Computed values

Crystal	Symmetry	Theory	450 nm reflectance [%]	550 nm reflectance [%]	633 nm reflectance [%]	650 nm reflectance [%]
type-II clathrate RbNa2Ge17	-	r2SCAN meta-GGA	47	41	32	30
orthorhombic Ti3W3B4	#38	r2SCAN meta-GGA	50	54	53	53